FePd6Pt3 (P21/m, no. 11) | DFT-r2SCAN | plasma frequency ω_p 3.94 eV | rms electron group velocity at E_F 2.90 ×10⁵ m/s | resistivity–mean free path product (ρλ) 12.2 ×10⁻¹⁶ Ω m² | smallest intraband plasma frequency 3.75 eV | plasma frequency along the direction where it is highest 4.21 eV | resistivity × MFP along the best axis 10.7 ×10⁻¹⁶ Ω m²
Zr2Al4C5 (R-3m) | DFT-r2SCAN | plasma frequency ω_p 2.32 eV | rms electron group velocity at E_F 3.71 ×10⁵ m/s | resistivity–mean free path product (ρλ) 40.2 ×10⁻¹⁶ Ω m² | smallest intraband plasma frequency 1.06 eV | plasma frequency along the direction where it is highest 2.74 eV | resistivity × MFP along the best axis 30.2 ×10⁻¹⁶ Ω m²